Calculated properties

YSc2N3 in P-3m1 | r2SCAN meta-GGA | volume of the conventional unit cell: 75.09 Å³ | number of atoms in the cell: 6 | volume per atom: 12.52 Å³
NaPtH₃ in Pm3̄m | r2SCAN meta-GGA | volume of the conventional unit cell (5 atoms): 46.45 Å³
Sr₂FeNbO₆ in P4/mmm | GGA-PBEsol | volume of the conventional unit cell: 121.5 Å³ | number of formula units Z: 1 | volume per atom: 12.15 Å³
Bi₂Se₃ in P3̄m1 | r2SCAN+D3(BJ) | volume of the conventional unit cell: 147.7 Å³ | number of atoms in the cell: 5 | volume per atom: 29.54 Å³
WC-type ZrS in P-6m2 | r2SCAN+rVV10 | volume of the conventional unit cell: 35.52 Å³ | number of formula units Z: 1
MgPtZnIn in F4̄3m | HSE06 hybrid DFT | volume of the conventional unit cell (Z = 4): 275.7 Å³
Cd4S3Te in R3m | PET-OMAD-S (machine-learned potential) | volume of the conventional unit cell (hexagonal axes): 644.9 Å³ | number of formula units Z: 3
CsCrTe₂ in R3̄m | r2SCAN meta-GGA | volume of the conventional unit cell (hexagonal axes, Z = 3): 395.3 Å³
VSnPt2S8 in P3m1 | rev-vdW-DF2 | volume of the conventional unit cell (Z = 1): 231.4 Å³
CdGeNAs in P3m1 | PET-OMat-S (machine-learned potential) | volume of the conventional unit cell (Z = 1): 80.73 Å³ | volume per atom: 20.18 Å³
Y₄SbAs₃ in Pm3̄m | GGA-PBEsol | volume of the conventional unit cell: 200.1 Å³ | number of formula units Z: 1 | volume per atom: 25.02 Å³
BeMg₃Hg₃Se₇ in R3m | PBEsol+D3(BJ) | volume of the conventional unit cell (hexagonal axes, Z = 3): 1073 Å³
Li₃Co(CO₃)(PO₄) in P2₁/m | r2SCAN+U | volume of the conventional unit cell: 261.0 Å³ | number of atoms in the cell: 26
ReMoO₆ in P42₁2 | MACE-MPA-0 (machine-learned potential) | volume of the conventional unit cell (16 atoms): 222.5 Å³
CaGaAlS₄ in Cmcm | r2SCAN meta-GGA | volume of the conventional unit cell: 637.8 Å³ | number of atoms in the cell: 28
Ba₂CdTe₃ in Pnma | GGA-PBEsol | volume of the conventional unit cell: 869.6 Å³ | number of formula units Z: 4
In₅NP₂As₂ in R3m | GAM | volume of the conventional unit cell (hexagonal axes, 30 atoms): 782.5 Å³
HfS in P6₃/mmc | GGA-PBEsol | volume of the conventional unit cell (4 atoms): 65.92 Å³ | volume per atom: 16.48 Å³
NbMnAuSnSi in Pmc2₁ | r2SCAN meta-GGA | volume of the conventional unit cell (80 atoms): 1407 Å³ | volume per atom: 17.59 Å³
Tl₂CdTiS₄ in I4̄2m | MACE-MPA-0 (machine-learned potential) | volume of the conventional unit cell (16 atoms): 414.9 Å³ | volume per atom: 25.93 Å³
SnV₂Br₆ in C2/m | r2SCAN+U+rVV10 | volume of the conventional unit cell (Z = 2): 517.3 Å³ | volume per atom: 28.74 Å³
TaW₂ in P3̄m1 | r2SCAN meta-GGA | volume of the conventional unit cell (Z = 1): 49.36 Å³ | volume per atom: 16.45 Å³
PtCd₁₅ in P6̄m2 | r2SCAN meta-GGA | volume of the conventional unit cell: 327.8 Å³ | number of atoms in the cell: 16
PbAl₂S₄ in Cccm | r2SCAN+rVV10 | volume of the conventional unit cell: 642.6 Å³ | number of formula units Z: 4